Computed values

Formula	Symmetry	Theory	Remark	Magnetic moment [μB per formula unit]
Mn3FeGe2	Ibam	r2SCAN	-	0.00
NbO2Br (niobium dioxide bromide)	#63	r²SCAN+rVV10	-	0.00
WAg8Ge7Si8P24	#8	r2SCAN	the magnetic order is undecided	0.00
K2NaFeO2	#72	r2SCAN	-	0.00
SmScGe	#139	PBEsol	-	6.05
MnCoGe	#62	PBE	-	3.73
ScSiO3	#162	r2SCAN	-	0.00
NiC2N2SeS	#8	BEEF-vdW	another spin order may be lower	2.00
Na4I3Br	#221	r²SCAN+rVV10	-	0.00
MoAu3	Pmmn	LDA	another spin order may be lower	0.61
ThTiSi	I4/mmm	r2SCAN	-	0.00
BaGaSiH	#160	HSE06+D3	-	0.00